Simulation summary

Calculations on La2Ru [C2/m, No. 12] with r2SCAN+rVV10 yield an E_hull of 58 meV/atom, an E_coh of 5.29 eV/atom, a D(EF) of 0.64 per eV per atom, an unrenormalized Sommerfeld coefficient γ0 of 4.56 mJ/(mol K²) and a crystallographic density Dx of 6.97 g cm⁻³.